Q: What does r2SCAN+rVV10 give for P-4m2 InGaAs2(001) [zincblende (100)] on Fm-3m CrN(100)?
A: The shortest nearest-neighbor distance across the interface is 1.98 Å.

Task: estimate the r2SCAN+rVV10 result for Cmcm Pd3S(001) on P63mc AlN(11-20).
Answer: shortest nearest-neighbor distance across the interface 2.12 Å

Q: What does r2SCAN+rVV10 give for AlAs(100) deposited on Ga₂AsP(001) [zincblende (100)], fit 4?
A: The distance between the closest film and substrate atoms is 2.37 Å and the interface dipole energy is -0.11 eV.

Task: estimate the r2SCAN+rVV10 result for NiGe(001) deposited on MoSe₂(0001).
Answer: shortest nearest-neighbor distance across the interface 2.61 Å and interface dipole potential 0.124 eV

Q: What does r2SCAN+rVV10 give for Ni₃P(101) deposited on As₂O₅(110)?
A: The shortest nearest-neighbor distance across the interface is 1.64 Å and the interface dipole potential is -0.14 eV.

Task: estimate the r2SCAN+rVV10 result for RuB₂(001) deposited on cubic ZnS(110), fit 2.
Answer: shortest nearest-neighbor distance across the interface 2.36 Å and interface dipole potential -1.31 eV

Task: estimate the r2SCAN+rVV10 result for Ba₃SnO(100) deposited on CaGeN₂(001).
Answer: shortest nearest-neighbor distance across the interface 2.42 Å and interface dipole potential -1.36 eV

Task: estimate the r2SCAN+rVV10 result for Hf₃Te₂(001) deposited on Ag₂BaS₂(0001).
Answer: shortest nearest-neighbor distance across the interface 2.90 Å and interface dipole potential -0.51 eV

Task: estimate the r2SCAN+rVV10 result for I-4 Cu2ZnGeTe4(100) on I-42d AgAlSe2(101).
Answer: shortest nearest-neighbor distance across the interface 2.36 Å

Q: What does r2SCAN+rVV10 give for I4/mcm Hf2Si(101) on P63/mmc GaSe(0001)?
A: The shortest nearest-neighbor distance across the interface is 2.71 Å and the interface dipole potential is -0.57 eV.

Task: estimate the r2SCAN+rVV10 result for SiO₂(001) [I4̄2d] deposited on BaZrO₃(100).
Answer: shortest nearest-neighbor distance across the interface 1.60 Å

Task: estimate the r2SCAN+rVV10 result for Ga(001) deposited on GaP(110), fit 2.
Answer: shortest nearest-neighbor distance across the interface 2.35 Å and interface dipole potential -0.843 eV